DFT results

PET-MAD-S 1.6 (machine-learned potential) run on NaTlGeF6 (F-43m) finished: volume of the unit cell = 565.5 Å³, number of formula units Z = 4
DFT (PBE) run on TaNbO5 (Cm) finished: volume of the unit cell (Z = 2) = 199.1 Å³
LAK run on ScIn2GaN4 (P3m1) finished: volume of the unit cell = 118.2 Å³, number of atoms in the cell = 8
LAK run on K2CaNI (P4/mmm) finished: volume of the unit cell = 153.5 Å³, number of formula units Z = 1
DFT (r2SCAN) run on Mg2SiS4 (Pc) finished: volume of the unit cell (14 atoms) = 313.5 Å³
DFT (r2SCAN) run on Nb3Ge (Pm-3m) finished: volume of the unit cell = 68.25 Å³, number of atoms in the cell = 4, volume per atom = 17.06 Å³
PET-OMat-S (machine-learned potential) run on BiRuLa2O6 (R3) (remark: doubtful: the cell's symmetry or starting geometry may have kept it from a lower structure) finished: volume of the unit cell (hexagonal axes) = 454.2 Å³, number of formula units Z = 3
DFT (r2SCAN) run on Ti6P2O (C2/m) finished: volume of the unit cell = 248.0 Å³, number of formula units Z = 2
DFT (r2SCAN) run on Ti8C5 (R-3m) finished: volume of the unit cell (hexagonal axes) = 482.0 Å³, number of atoms in the cell = 39
optB86b-vdW run on Ge5Si (Imm2) finished: volume of the unit cell (Z = 2) = 278.5 Å³
rigid-ion Morse (force field) run on bronze-phase TiO2 (remark: doubtful: it relaxed to a cell whose proportions differ from the given one's by over 8%) finished: volume of the unit cell (24 atoms) = 294.1 Å³
r²SCAN+D3(BJ) run on HfSnS2Te2 (P3m1) finished: volume of the unit cell = 160.2 Å³, number of formula units Z = 1